{"compound": "Bi1 K2 Na1 O4", "space_group": "I-4, #82", "method": "r2SCAN shifted to the HSE06 gap", "photon energy hν at the 1 per micron onset of direct absorption [eV]": 3.23, "computed energy difference ΔE (absorption onset minus band gap) [eV]": 0.02, "photon energy hν at the 10 per micron onset of direct absorption [eV]": 3.56, "coefficient of direct absorption for 589 nm light [per μm]": 0.00, "photovoltaic efficiency limit of a 0.5 μm film from direct optical transitions [%]": 2.6}
{"compound": "C12H18ClNO2", "space_group": "P21, #4", "method": "r2SCAN+rVV10 shifted to the HSE06 gap", "photon energy hν at the 1 per micron onset of direct absorption [eV]": 5.35, "computed energy difference ΔE (absorption onset minus band gap) [eV]": 0.17, "photon energy hν at the 10 per micron onset of direct absorption [eV]": 5.51, "coefficient of direct absorption for 589 nm light [per μm]": 0.00, "photovoltaic efficiency limit of a 0.5 μm film from direct optical transitions [%]": 0.0}
{"compound": "Br3 Cs1 Rb2", "space_group": "P-3m1, #164", "method": "r2SCAN+rVV10 shifted to the HSE06 gap", "photon energy hν at the 1 per micron onset of direct absorption [eV]": 5.54, "computed energy difference ΔE (absorption onset minus band gap) [eV]": 0.02, "photon energy hν at the 10 per micron onset of direct absorption [eV]": 6.37, "coefficient of direct absorption for 589 nm light [per μm]": 0.00, "photovoltaic efficiency limit of a 0.5 μm film from direct optical transitions [%]": 0.0}
{"compound": "La(SH)3", "space_group": "P63/m", "method": "r2SCAN shifted to the HSE06 gap", "photon energy hν at the 1 per micron onset of direct absorption [eV]": 3.99, "computed energy difference ΔE (absorption onset minus band gap) [eV]": 0.60, "photon energy hν at the 10 per micron onset of direct absorption [eV]": 4.32, "coefficient of direct absorption for 589 nm light [per μm]": 0.00, "photovoltaic efficiency limit of a 0.5 μm film from direct optical transitions [%]": 0.1}
{"compound": "Ba1 Pb1 S4 Si1", "space_group": "P21/m, #11", "method": "r2SCAN+rVV10 shifted to the HSE06 gap", "photon energy hν at the 1 per micron onset of direct absorption [eV]": 3.56, "computed energy difference ΔE (absorption onset minus band gap) [eV]": 0.18, "photon energy hν at the 10 per micron onset of direct absorption [eV]": 3.98, "coefficient of direct absorption for 589 nm light [per μm]": 0.00, "photovoltaic efficiency limit of a 0.5 μm film from direct optical transitions [%]": 1.0}
{"compound": "Ge1 K2 O1 S2", "space_group": "C2/m, #12", "method": "r2SCAN+rVV10 shifted to the HSE06 gap", "photon energy hν at the 1 per micron onset of direct absorption [eV]": 4.41, "computed energy difference ΔE (absorption onset minus band gap) [eV]": 0.27, "photon energy hν at the 10 per micron onset of direct absorption [eV]": 5.28, "coefficient of direct absorption for 589 nm light [per μm]": 0.00, "photovoltaic efficiency limit of a 0.5 μm film from direct optical transitions [%]": 0.0}
{"compound": "Cs4GeS4", "space_group": "P42/nmc", "method": "r2SCAN+rVV10 shifted to the HSE06 gap", "photon energy hν at the 1 per micron onset of direct absorption [eV]": 4.04, "computed energy difference ΔE (absorption onset minus band gap) [eV]": 0.39, "photon energy hν at the 10 per micron onset of direct absorption [eV]": 4.49, "coefficient of direct absorption for 589 nm light [per μm]": 0.00, "photovoltaic efficiency limit of a 0.5 μm film from direct optical transitions [%]": 0.1}
{"compound": "Cl6 In2 K1 Tl3", "space_group": "C2/m, #12", "method": "r2SCAN+rVV10 shifted to the HSE06 gap", "photon energy hν at the 1 per micron onset of direct absorption [eV]": 2.88, "computed energy difference ΔE (absorption onset minus band gap) [eV]": 0.03, "photon energy hν at the 10 per micron onset of direct absorption [eV]": 3.50, "coefficient of direct absorption for 589 nm light [per μm]": 0.00, "photovoltaic efficiency limit of a 0.5 μm film from direct optical transitions [%]": 5.9}